DFT results

Task: estimate the r2SCAN meta-GGA result for SrMgZnSn2 (P4/nmm).
Answer: energy above the hull (EAH) 0.0 meV/atom, atomization energy per atom 2.78 eV/atom, density of states at the Fermi energy 0.24 per eV per atom, band-structure Sommerfeld coefficient γ_band 2.80 mJ/(mol K²), ρ_calc 5.29 g/cm^3 and formation energy E_f calculated with spin–orbit coupling (SOC) -0.479 eV/atom

Task: estimate the r²SCAN+rVV10 result for Y6SnSb5 (C2/m, monoclinic).
Answer: energy above the hull (EAH) 47 meV/atom, atomization energy per atom 4.90 eV/atom, density of states at the Fermi energy 0.27 per eV per atom, band-structure Sommerfeld coefficient γ_band 7.6 mJ/(mol K²), ρ_calc 5.90 g/cm^3 and formation energy E_f calculated with spin–orbit coupling (SOC) -1.278 eV/atom

Q: What does r2SCAN meta-GGA give for ordered Hf0.5Zr0.5Nb (Cmm2, orthorhombic)?
A: The energy above the hull (EAH) is 115 meV/atom, the atomization energy per atom is 6.13 eV/atom, the density of states at the Fermi energy is 1.37 per eV per atom, the band-structure Sommerfeld coefficient γ_band is 6.44 mJ/(mol K²), the ρ_calc is 9.31 g/cm^3 and the formation energy E_f calculated with spin–orbit coupling (SOC) is 0.102 eV/atom.

Q: What does self-consistent phonons (a learned potential corrected by r²SCAN+rVV10, on DFT's structure as the potential relaxed it when warm) give for AgInTe2 (I-42d) (temperature: 300)?
A: The SCPH phonon free energy at room temperature using a machine-learned potential corrected to r2SCAN is -68.5 meV/atom, the S_vib (300 K, SCPH, r2SCAN-corrected MLIP) is 190.8 J/(mol K), the SCPH stabilisation temperature with a machine-learned force field corrected to the r2SCAN level is 0.0 K and the degree of anharmonicity σ at room temperature from SCPH with a machine-learned potential corrected to r2SCAN, neglecting zero-point vibrations is 0.30.

Task: estimate the PBEsol+DMFT result for Ba2Rh2Zn (R-3m, rhombohedral).
Answer: Sommerfeld constant 9.640 mJ/(mol K²)

Q: What does r2SCAN meta-GGA give for Ca2ZnMoO6 (R3, rhombohedral)?
A: The vibrational contribution to the entropy at 50 K is 12 J/(mol K), the vibrational contribution to the entropy at 100 K is 51 J/(mol K), the vibrational contribution to the entropy at 200 K is 137 J/(mol K), the vibrational contribution to the entropy at 298 K is 209 J/(mol K), the vibrational contribution to the entropy at 600 K is 361 J/(mol K) and the vibrational contribution to the entropy at 1000 K is 483 J/(mol K).

Q: What does r²SCAN, quasi-harmonic to first order, at constant pressure, with the electrons' part, if any give for ordered Hf0.5Zr1.5Re3Zn (P3m1, trigonal)?
A: The CP (r²SCAN, T = 300 K) is 145.2 J/(mol K).

Q: What does r2SCAN meta-GGA give for Zr8Ir (I4/mmm, tetragonal)?
A: The energy above the hull (EAH) is 124 meV/atom, the atomization energy per atom is 5.98 eV/atom, the density of states at the Fermi energy is 1.37 per eV per atom, the band-structure Sommerfeld coefficient γ_band is 29.16 mJ/(mol K²), the ρ_calc is 7.87 g/cm^3 and the formation energy E_f calculated with spin–orbit coupling (SOC) is -0.130 eV/atom.